We ran DFT-r2SCAN on Ag2ScZr2S6 (space group P-31m) and found that its principal EFG component V<sub>zz</sub> at the Zr site is -1.08 ×10²¹ V/m², its electric field gradient asymmetry η at the zirconium nucleus is 0.00, its modulus of the zirconium nuclear quadrupole coupling e²Qq/h is 4.59 MHz, its highest pure quadrupole resonance frequency of zirconium is 1.38 MHz, its principal EFG component V<sub>zz</sub> at the S site is -2.81 ×10²¹ V/m² and its electric field gradient asymmetry η at the sulfur nucleus is 0.22.
We ran HSE06 + SOC on monoclinic Cu<sub>2</sub>CdSnTe<sub>3</sub>S (space group Cm) and found that its undoped conductivity-to-relaxation-time ratio in the third most conductive principal direction at 300 K is 4.9e-06 ×10¹⁸ per Ω m s, its undoped conductivity-to-relaxation-time ratio in the third most conductive principal direction at 600 K is 0.0068 ×10¹⁸ per Ω m s and its undoped conductivity-to-relaxation-time ratio in the third most conductive principal direction at 900 K is 0.10 ×10¹⁸ per Ω m s.
We ran Meep, on r²SCAN with the gap of HSE06 on orthorhombic Ba<sub>2</sub>YInTe<sub>5</sub> (space group Cmc2<sub>1</sub>) and found that its metalens zone efficiency at 532 nm is 27.1 %.
We ran PET-OMat-S (machine-learned potential) on rhombohedral Mn<sub>2</sub>Co<sub>4</sub>AlGe (space group R-3m) and found that its elastic modulus C<sub>44</sub> is 90.52 GPa, its Poisson's ratio (Voigt–Reuss–Hill average) is 0.292, its longitudinal sound speed in the polycrystalline material is 6.674 km/s, its v<sub>t</sub> (polycrystal) is 3.618 km/s and its θ<sub>D</sub> from the mean sound velocity is 530.2 K.
When tetragonal KMgBN<sub>2</sub> (space group I-4m2) is calculated with HSEsol, the theoretical VBM–CBM gap is 2.21 eV.
When orthorhombic Zr<sub>2</sub>Al<sub>3</sub> (space group Fdd2) is calculated with DFT-r2SCAN, the ħω_ph at 50% of cumulative ρ(77 K) is 16 meV.
When tetragonal V<sub>2</sub>CoIr (space group P4/mmm) is calculated with DFT-r2SCAN (remark: metallic, and in good metals electrons carry most of the heat), the B/G is 2.74, the v<sub>l</sub> is 5.59 km/s, the transverse elastic wave velocity v<sub>t</sub> is 2.77 km/s, the average speed of sound is 3.11 km/s, the θ<sub>Debye</sub> is 397 K and the theoretical minimum κ<sub>L</sub> is 1.1 W/mK.
When orthorhombic La<sub>2</sub>PuTaN<sub>5</sub> (space group Cmc2<sub>1</sub>) is calculated with DFT-r2SCAN, the VB effective density of states at 300 K is 1.5e+20 cm^-3, the energy separation to the next valence band of the same spin is 0.00 eV and the splitting between the highest spin-up and highest spin-down valence states is 0.96 eV.
We ran r²SCAN+rVV10 with HSE06 band edges on a La substitutional on Hg in monoclinic HgZn<sub>2</sub>Te<sub>3</sub> (space group Cc) (in the growth regime where the defect forms most readily) (remark: further charges may be stable) and found that its formation energy ΔE<sub>f</sub> with the Fermi level at the center of the bandgap is 2.00 eV.
When tetragonal HfTa<sub>5</sub>Mn<sub>4</sub> (space group P4/mmm) is calculated with DFT-r2SCAN, the unscreened free-carrier plasma energy ħω_p is 3.78 eV, the lowest unscreened intraband plasma energy over electric-field directions is 3.01 eV, the lowest volume plasmon energy E<sub>p</sub> is 21.15 eV, the solar absorptivity of the opaque material is 42 %, the light transmittance τ<sub>v</sub> of a 10 nm layer is 13 % and the spectral width of the indefinite-permittivity range is 0.00 eV.
When rhombohedral SrMgAsBr (space group R-3m) is calculated with r²SCAN+rVV10, the energy separation between the two highest valence bands is 0.00 eV.
When NiAgBi4 (space group P4/mmm) is calculated with SevenNet-l3i5 (machine-learned potential) (remark: without LO-TO splitting), the highest Γ-point phonon frequency is 96 cm^-1.
When LaYNi4 (space group F-43m) is calculated with DFT-r2SCAN, the intraband plasma frequency is 2.93 eV, the rms electron group velocity at E<sub>F</sub> is 3.56 ×10⁵ m/s and the bulk resistivity × electron mean free path is 21.4 ×10⁻¹⁶ Ω m².
When cubic BaRh<sub>2</sub> (space group Fd-3m) is calculated with DFT-r2SCAN, the most intense Raman peak is 121 cm^-1.
We ran DFT-r2SCAN on Ca2Au2In3 (space group C2/m) and found that its mean Bader charge on calcium atoms is 1.40 e, its mean Bader charge on gold atoms is -1.36 e and its mean Bader charge on indium atoms is -0.03 e.
When tetragonal ScAu<sub>4</sub> (space group I4/m) is calculated with PBEsol + SOC, the intrinsic resistivity at 300 K is 11.0 μΩ·cm.
We ran DFT-r2SCAN on Hf<sub>0.8</sub>La<sub>0.2</sub>O<sub>1.38</sub>N<sub>0.35</sub> deposited on 4H-SiC (remark: a learned potential made the glass) and found that its density of the dielectric is 8.506 g/cm^3 and its high-frequency dielectric constant of the insulator is 4.620.
We ran DFT-r2SCAN on trigonal Rb<sub>3</sub>Be<sub>2</sub>PaO<sub>6</sub> (space group P-3m1) and found that its ab-plane effective electron mass is 1.1 m₀ and its electron effective mass along the c axis is 5.6 m₀.
When orthorhombic Mn<sub>3</sub>PtO<sub>6</sub> (space group Cmmm) is calculated with r²SCAN+U, the cell volume per atom is 10.6 Å³ per atom.
When a Nb substitutional on Sn in rhombohedral CdSnF<sub>6</sub> (space group R-3) is calculated with r²SCAN with HSE06 band edges (remark: further charges may be stable), the ZPL energy for hole capture by the 0 charge state is 5.32 eV, the structural relaxation energy after a defect of charge 0 captures a hole is 1.33 eV, the average vibrational quantum for hole capture by a center of charge 0 is 68 meV, the lower limit on the Huang–Rhys factor for hole capture by a center of charge 0 is 19.6 and the peak photon energy emitted if hole capture by the 0 charge state is radiative is 3.99 eV.
We ran DFT-r2SCAN on tetragonal RhPdZnAl (space group P4mm) and found that its cell volume per atom is 13.6 Å³ per atom.
We ran DFT-r2SCAN on monoclinic BaLa<sub>3</sub>In<sub>2</sub> (space group Pm) and found that its stiffness matrix element C<sub>11</sub> is 44.6 GPa, its stiffness matrix element C<sub>12</sub> is 20.9 GPa, its stiffness matrix element C<sub>13</sub> is 18.1 GPa, its stiffness matrix element C<sub>22</sub> is 60.7 GPa, its stiffness matrix element C<sub>23</sub> is 32.9 GPa and its stiffness matrix element C<sub>33</sub> is 55.0 GPa.
We ran SG4 on the (001) facet of tetragonal Ag<sub>8</sub>Al (space group I4/mmm) (t<sub>film</sub> = 8.1 Å) (remark: doubtful: it includes the strain energy of another functional's geometry) and found that its surface energy is 1.19 J/m2.
We ran DFT-PBEsol on tetragonal CaHfPt<sub>2</sub>Sn (space group I-4m2) and found that its cell volume per atom is 21.5 Å³ per atom.